First-principles data

vdW-DF2 gives monoclinic AgSbO2 [C2/c, no. 15] a cell volume of 314.4 Å³ and a number of formula units Z of 4.
DFT-PBE gives PbBr2 [Cmce] a unit cell volume of 510.8 Å³ and a number of formula units Z of 4.